Within r²SCAN, Tb2GeNbN5 in Cmc2_1 is found to have an electron effective mass of 0.45 m_e. Within r2SCAN+rVV10, KYMnS3 in Cmcm is found to have a hole mass (along b) of 1.9 m_e, a hole mass (along c) of 4.3 m_e and a hole mass (along a) of 5.4 m_e. Within r²SCAN, SmTl in Pm-3m is found to have a rms displacement along one axis at 0 K (Sm) of 0.040 Å and a rms displacement along one axis at 0 K (Tl) of 0.040 Å. Within r2SCAN+rVV10 with HSE06 band edges, monoclinic TiS3(001) on a tetragonal SnO2(101) substrate, lattice match 3 is found to have a valence offset (film less substrate) of 2.25 eV and a conduction offset (film less substrate) of 0.483 eV.